First-principles data

r2SCAN predicts that Cd6S5Se (P1) has an a of 4.196 angstrom, a b of 6.824 angstrom and a length of lattice vector c of 11.10 angstrom.

HSE06 gives CaFeF4 (C2/c, #15) a max. abs. magnetic moment per Fe atom (within atomic spheres) of 3.45 μB.

r²SCAN+rVV10 predicts that Fm-3m LiI(110) on Pm-3m Ca3BiN(110) has a work of separation (WoS) of 0.610 J m-2, a shortest interatomic distance across the interface of 1.99 angstrom and an interfacial dipole of 0.859 eV.

TM gives Al2Ti2O7 (C2/c, #15) (remark: doubtful) a hole conductivity effective mass (directional harmonic mean) of 3.116 m_0.

r2SCAN predicts that KBOC (R3m, #160) has a per-axis rms displacement of K atoms from equilibrium at 298 K of 0.132 angstrom, a per-axis rms displacement of B atoms from equilibrium at 298 K of 0.082 angstrom, a per-axis rms displacement of O atoms from equilibrium at 298 K of 0.098 angstrom and a per-axis rms displacement of Cl atoms from equilibrium at 298 K of 0.159 angstrom.

r²SCAN+rVV10 shifted to the HSE06 gap gives aluminum monoselenide (P-6m2, #187) a refractive index in the long-wavelength limit of 2.50, a high-frequency dielectric constant of 6.26, a RI at 589 nm of 2.69, a long-wavelength Δn of 0.127, a birefringence Δn at 589 nm of 0.157 and a direct absorption onset at α = 1 μm⁻¹ of 3.00 eV.

r²SCAN with HSE06 band edges predicts that bromine replacing sulfur in antifluorite sodium sulfide (in the growth environment that most promotes this defect) has an E_form (E_F at midgap) of -0.73 eV.

r²SCAN+rVV10 predicts that YTeI (Pmmn, #59) has an E_hull of 4 meV/atom, a cohesive energy of 4.42 eV per atom, a mass per unit volume of 4.99 g/cc and a formation energy E_f calculated with spin–orbit coupling (SOC) of -1.640 eV per atom.